compound & symmetry & method & result \\
\hline
tetragonal Hf$_{2}$Si & #140 & r2SCAN meta-GGA & volume of the conventional unit cell 222.2 Å³; number of atoms in the cell 12 \\
orthorhombic Ba$_{2}$Zn$_{2}$SiPb & #38 & optB88-vdW & cell volume V 373.6 Å³; number of atoms in the cell 12 \\
monoclinic PbZrO$_{4}$ & #13 & GGA-PBEsol & unit cell volume (Z = 2) 157.1 Å³ \\
α-Sn & Fd-3m & r2SCAN meta-GGA & cell volume (8 atoms) 283.4 Å³; volume per atom 35.42 Å³ \\
tetragonal TiTa$_{2}$Ru$_{3}$ & #123 & PET-OMat-S (machine-learned potential) & volume of the unit cell 93.02 Å³; number of atoms in the cell 6 \\
Cu2Ga2S3Te & C2 & DFT-LDA & conventional cell volume (16 atoms) 319.0 Å³; volume per atom 19.94 Å³ \\
trigonal K$_{2}$PtC$_{2}$ & #164 & WC & volume of the conventional unit cell 117.0 Å³; number of formula units Z 1; volume per atom 23.40 Å³ \\
KScHf2O6 & Pmm2 & MACE-MPA-0 (machine-learned potential) & volume of the unit cell 144.6 Å³; number of atoms in the cell 10 \\